DFT results

1T-zirconium(IV) selenide (space group P$\bar{3}$m1) by r2SCAN+rVV10 → unit-cell volume (Z = 1) 77.10 Å³
tetragonal titanium diantimonide (space group I4/mcm) by r²SCAN → unit-cell volume 260.2 Å³, number of atoms in the cell 12
TlAgS2 (space group I-42d) by HSE06 → unit-cell volume 412.6 Å³, number of formula units Z 4, volume per atom 25.79 Å³
trigonal HgMg$_2$STe$_2$ (space group P3m1) by GGA-PBEsol → unit-cell volume (Z = 1) 179.5 Å³, volume per atom 29.92 Å³
ThPdAl (space group P-62m) by r²SCAN → unit-cell volume 192.4 Å³, number of formula units Z 3, volume per atom 21.38 Å³
triclinic dipotassium tetraborate (space group P$\bar{1}$) by SCAN → unit-cell volume 613.1 Å³, number of formula units Z 4
rhombohedral PPt$_6$Y$_2$ (space group R$\bar{3}$m) by MACE-MPA-0 (machine-learned potential) → unit-cell volume (hexagonal axes, Z = 3) 479.9 Å³
monoclinic CrO$_7$P$_2$ (space group P2$_1$/c) by r2SCAN+U → unit-cell volume 488.0 Å³, number of atoms in the cell 40